CaAgAu2 (P4/mmm) / r2SCAN / unit cell volume 81.28 Å³ / number of formula units Z 1
monoclinic Sc4AlN5 (C2/m) / PBEsol / conventional cell volume 212.4 Å³ / number of formula units Z 2
tetragonal BaYFeNiO5 (P4mm) / PET-OMat-S (machine-learned potential) / unit cell volume (9 atoms) 118.7 Å³
tetragonal NaSrMgBiTe (P4/nmm) / vdW-DF3-opt2 / unit-cell volume (10 atoms) 316.7 Å³
cubic Rb3MoSe4 (I-43m) / r2SCAN / unit cell volume 569.9 Å³ / number of atoms in the cell 16 / volume per atom 35.62 Å³
CsSnF3 (R3m) / r2SCAN / volume of the unit cell (hexagonal axes) 342.8 Å³ / number of formula units Z 3
tetragonal K2BeO2 (I4/mmm) / LDA / cell volume V 167.9 Å³ / number of formula units Z 2
tetragonal Sc3Rh2Al (P4/mmm) / r2SCAN / volume of the unit cell 104.9 Å³ / number of formula units Z 1
α-cristobalite SiO2 (P41212) / r2SCAN / cell volume (12 atoms) 171.8 Å³ / volume per atom 14.32 Å³
tetragonal CuAl2PSe2 (I-4m2) / PET-OMat-S (machine-learned potential) / cell volume V (12 atoms) 260.1 Å³
rhombohedral MgGa2HfO6 (R3) / PBEsol / unit cell volume (hexagonal axes, Z = 3) 315.3 Å³
cubic Ca3Mg3Te2O12 (Ia-3d) / r2SCAN / conventional cell volume (160 atoms) 2008 Å³